First-principles data

CaCu₂SiSe₄ in I-42m by r²SCAN => stiffness coefficient c11 89.7 GPa, stiffness coefficient c12 61.8 GPa, stiffness coefficient c13 51.4 GPa, stiffness coefficient c33 48.5 GPa, stiffness coefficient c44 20.6 GPa, stiffness coefficient c66 10.1 GPa
LaRuPtGa₂ in P4/nmm by r²SCAN => stiffness coefficient c11 169 GPa, stiffness coefficient c12 91.0 GPa, stiffness coefficient c13 103 GPa, stiffness coefficient c33 159 GPa, stiffness coefficient c44 22.7 GPa, stiffness coefficient c66 33.5 GPa